Calculated properties

## polarite (BiPd)
PET-MAD-S 1.6 (machine-learned potential) results
volume of the unit cell (32 atoms): 687.9 Å³

## yttrium gold fluoride (YAuF₆) in P4/ncc, No. 130
r2SCAN results
unit-cell volume: 433.9 Å³
number of atoms in the cell: 32

## yttrium iridium oxide (YIrO₄) in P2₁/c, No. 14
r2SCAN results
unit cell volume: 290.9 Å³
number of atoms in the cell: 24
volume per atom: 12.12 Å³

## Ca₅PoSe₄ in I4/m, No. 87
r2SCAN+rVV10 results
cell volume V: 549.8 Å³
number of formula units Z: 2